When Ca2H4Pd (I4/mmm) is calculated with DFT-r2SCAN, the unit cell volume (Z = 2) is 173.3 Å³ and the volume per atom is 12.38 Å³.
We ran DFT-PBE on C2HfTa (P-6m2) and found that its unit cell volume (4 atoms) is 47.38 Å³ and its volume per atom is 11.84 Å³.
When copper aluminate spinel is calculated with DFT (LDA), the unit-cell volume is 510.7 Å³ and the number of atoms in the cell is 56.
We ran DFT-PBEsol on HfNb3C4 (Pm-3m) and found that its volume of the conventional unit cell is 90.10 Å³ and its number of atoms in the cell is 8.
We ran r2SCAN+D3(BJ)-ATM on CaGaPd (P21/c) and found that its unit-cell volume is 244.5 Å³ and its number of formula units Z is 4.
When CNNbTa (P63mc) is calculated with vdW-DF-C09, the unit cell volume (8 atoms) is 88.25 Å³.
When HfO8Si2Zr (I-4m2) is calculated with DFT-PBEsol, the unit cell volume is 261.4 Å³, the number of formula units Z is 2 and the volume per atom is 10.89 Å³.
When Ni2Si (P-62m) is calculated with r2SCAN+rVV10, the unit cell volume is 95.70 Å³ and the number of formula units Z is 3.